Simulation summary

- PdLaGe2 in Cmcm, Vac_Pd⁰ defect: r2SCAN meta-GGA M_tot(with vacancy) − M_tot(pristine) 0.00 Bohr magnetons
- Sn2GaBa3O9 in P-3m1: HSE06 hybrid DFT calculated Eg (one spin channel) 3.22 eV
- HgLi6I8 in Fm-3m: r2SCAN+rVV10 electron occupation of the 5d subshell per mercury atom 10, centre of gravity of the occupied Hg 5d states with respect to the top of the valence band -6.05 eV, electron occupation of the 5p subshell per iodine atom 5.6, centre of gravity of the occupied I 5p states with respect to the top of the valence band -1.68 eV
- Na3DyCl6 in P21/c, Dy on Na's site, site 4e at 0.21 0.09 0.74: r2SCAN+rVV10 with HSE06 band edges emission FWHM at 300 K for hole capture in charge state +1 0.68 eV